First-principles data

Formula; Symmetry; Theory; Result
Cs₃AgI₂; P-3m1; DFT-r2SCAN; volume of the conventional unit cell (12 atoms) 683.0 Å³
TaCo₂Cu; Immm; DFT-r2SCAN; volume of the unit cell (8 atoms) 97.08 Å³
C5H12CdCl3N; Cc; r2SCAN+rVV10; cell volume (Z = 4) 918.7 Å³
CsLi3(N3)4; C2; DFT-r2SCAN; "unit-cell volume 492.5 Å³; number of atoms in the cell 32"
Ag2CuMgF6; P21/c; DFT-r2SCAN; "cell volume 242.2 Å³; number of formula units Z 2"
Ga₄Al₃BN₄As₄; P3m1; PET-OMat-S (machine-learned potential); volume of the unit cell (Z = 1) 257.2 Å³
Ba8Bi4Zr3O24; I4/mmm; DFT-r2SCAN; unit cell volume (Z = 2) 1214 Å³
CaCu5-type SrCu₅; -; DFT (LDA); cell volume (Z = 1) 88.86 Å³
clinopyroxene CoGeO₃; -; DFT-r2SCAN; conventional cell volume (Z = 8) 439.6 Å³
CsRbNi₂Cl₆; P-6m2; PET-OMat-S (machine-learned potential); "unit cell volume 268.0 Å³; number of formula units Z 1"
Ti₂CN; R-3m; DFT-PBEsol; "unit cell volume (hexagonal axes) 115.2 Å³; number of formula units Z 3; volume per atom 9.599 Å³"
In₇HfGe₇BO₂₈; P1; DFT-r2SCAN; "volume of the conventional unit cell 552.2 Å³; number of atoms in the cell 44"